| formula | space group | method | calculated bandgap energy [eV] |
|---|---|---|---|
| Rb2NiFeS4 | Fddd | hybrid DFT (HSE06) | 1.2 |
| orthorhombic CdZn3S2Se2 | Cmm2, no. 35 | SOGGA11-X | 4.3 |